First-principles data

At the DFT (r2SCAN) level, BaAl12O19 (P6_3mc, #186) shows a cell volume V of 599.7 Å³, a number of formula units Z of 2 and a volume per atom of 9.370 Å³. According to hybrid DFT (HSE06), β-CdAg2I4 (I-42m, #121) has a volume of the unit cell (14 atoms) of 558.4 Å³. According to GAM, RbBaBi (P6_3/mmc, #194) has a unit cell volume of 281.9 Å³, a number of atoms in the cell of 6 and a volume per atom of 46.99 Å³. According to r2SCAN+rVV10, Bi12Se19 (R-3m, #166) has a volume of the conventional unit cell (hexagonal axes) of 2701 Å³ and a number of atoms in the cell of 93. According to r2SCAN+rVV10, Cs2AsBr5 (I4mm, #107) has a volume of the unit cell (16 atoms) of 609.9 Å³ and a volume per atom of 38.12 Å³. According to hybrid DFT (HSE06), CrMoO3 (R-3, #148) has a volume of the conventional unit cell (hexagonal axes, Z = 6) of 311.1 Å³ and a volume per atom of 10.37 Å³. At the r2SCAN+rVV10 level, Ti2CoPd2Si4 (P-3m1, #164) shows a unit cell volume (9 atoms) of 137.8 Å³. According to DFT (r2SCAN), KLiHfTe3 (P21/m) has a unit cell volume (12 atoms) of 383.3 Å³ and a volume per atom of 31.94 Å³.